| compound | symmetry | case | method | remark | result | observed |
|---|---|---|---|---|---|---|
| hexagonal dilithium peroxide (Li2O2) | P6_3/mmc | - | r2SCAN | - | phonon contribution to the entropy (T = 50 K) 0.8 J/(mol K); phonon contribution to the entropy (T = 100 K) 7.6 J/(mol K); phonon contribution to the entropy (T = 200 K) 33.2 J/(mol K); phonon contribution to the entropy (T = 298 K) 58.8 J/(mol K); phonon contribution to the entropy (T = 600 K) 117.2 J/(mol K); phonon contribution to the entropy (T = 1000 K) 165.2 J/(mol K) | standard entropy 13.5 cal/(mol K) (298 K) |
| MnPdS2 (manganese palladium sulfide) | R-3m | - | r2SCAN | - | E above hull 214 meV per atom; E_coh per atom 3.89 eV atom⁻¹; D(E_F) 0.30 per eV per atom; Sommerfeld parameter γ from the bare DOS at E_F 2.84 mJ/(mol K²); ρ 5.29 g cm⁻³ | - |
| Sc2NiSn6 intermetallic | Cmmm | - | r2SCAN | - | E above hull 9 meV per atom; E_coh per atom 3.95 eV atom⁻¹; D(E_F) 0.31 per eV per atom; Sommerfeld parameter γ from the bare DOS at E_F 6.66 mJ/(mol K²); ρ 7.09 g cm⁻³; DFT+SOC formation energy -0.363 eV atom⁻¹ | - |
| Ni2Pd intermetallic | Immm | - | r2SCAN | - | E above hull 55 meV per atom; E_coh per atom 4.42 eV atom⁻¹; D(E_F) 1.31 per eV per atom; Sommerfeld parameter γ from the bare DOS at E_F 9.30 mJ/(mol K²); ρ 10.2 g cm⁻³ | - |
| amorphous Al0.7Hf0.22Si0.08O0.931N0.479 | - | - | r2SCAN+rVV10 | a learned potential made the glass | S_vib(300 K) 1.74 k_B per atom; zero-point energy (ZPE) 87.8 meV per atom | - |
| ordered Zr0.75Ti0.25Mn2 | P3m1 | - | r2SCAN | - | E above hull 2 meV per atom; E_coh per atom 4.12 eV atom⁻¹; D(E_F) 0.52 per eV per atom; Sommerfeld parameter γ from the bare DOS at E_F 3.69 mJ/(mol K²); ρ 6.56 g cm⁻³ | - |
| CoNiC2 (cobalt nickel carbide) | Pm | - | PBEsol+DMFT | - | Sommerfeld parameter γ 10.396 mJ/(mol K²) | - |
| Yb3Co intermetallic | Pnma | - | r2SCAN | - | E above hull 84 meV per atom; E_coh per atom 2.65 eV atom⁻¹; D(E_F) 1.52 per eV per atom; Sommerfeld parameter γ from the bare DOS at E_F 14.36 mJ/(mol K²); ρ 9.25 g cm⁻³; DFT+SOC formation energy 0.012 eV atom⁻¹ | - |
| La9Y2Sc | P4/mmm | - | r2SCAN | - | E above hull 9 meV per atom; E_coh per atom 3.96 eV atom⁻¹; D(E_F) 0.86 per eV per atom; Sommerfeld parameter γ from the bare DOS at E_F 24.2 mJ/(mol K²); ρ 5.55 g cm⁻³ | - |
| β-chromic phosphate (CrPO4) | Cmcm | - | r2SCAN+U | - | phonon contribution to the entropy (T = 50 K) 1.8 J/(mol K); phonon contribution to the entropy (T = 100 K) 11.4 J/(mol K); phonon contribution to the entropy (T = 200 K) 43.2 J/(mol K); phonon contribution to the entropy (T = 298 K) 75.6 J/(mol K); phonon contribution to the entropy (T = 600 K) 154.2 J/(mol K); phonon contribution to the entropy (T = 1000 K) 223.2 J/(mol K) | - |
| MoAu4 intermetallic | C2/m | at the lattice parameters of CrAu4 | PBEsol+DMFT | - | Sommerfeld parameter γ 33.695 mJ/(mol K²) | - |
| Tl4Ca3O9 | C2/m | temperature: 300 | self-consistent phonons (a learned potential corrected by r2SCAN+rVV10, on DFT's structure as the potential relaxed it when warm) | - | SCPH lattice vibrational free energy at 300 K (r2SCAN-corrected machine-learned force field) 11.8 meV per atom; vibrational entropy at 300 K from SCPH with an r2SCAN-corrected machine-learning potential 400 J/(mol K); temperature above which the structure is dynamically stable by SCPH with a machine-learning potential corrected to r2SCAN 0.0 K; degree of anharmonicity σ at 300 K from SCPH with a machine-learned potential corrected to r2SCAN, neglecting zero-point vibrations 0.25 | - |
| Zr4Zn2C (zirconium zinc carbide) | Fd-3m | - | r2SCAN | - | E above hull 50 meV per atom; E_coh per atom 5.23 eV atom⁻¹; D(E_F) 0.52 per eV per atom; Sommerfeld parameter γ from the bare DOS at E_F 8.61 mJ/(mol K²); ρ 6.82 g cm⁻³ | - |
| Ti4RhCo | P4/mmm | (110) surface, 8.5 Å film | PBEsol+DMFT | - | Sommerfeld parameter γ 26.790 mJ/(mol K²) | - |
| amorphous (SnO2)0.689(Ga2O3)0.111(HfO2)0.111(SiO2)0.089 | - | - | r2SCAN+rVV10 | a learned potential made the glass | S_vib(300 K) 2.31 k_B per atom; zero-point energy (ZPE) 72.0 meV per atom | - |
| Li2Cu2O(SO4)2 | P4_2 | - | r2SCAN | - | isochoric molar heat capacity at 50 K 45 J/(mol K); isochoric molar heat capacity at 100 K 110 J/(mol K); isochoric molar heat capacity at 200 K 196 J/(mol K); isochoric molar heat capacity at 298 K 250 J/(mol K); isochoric molar heat capacity at 600 K 326 J/(mol K); isochoric molar heat capacity at 1000 K 354 J/(mol K) | - |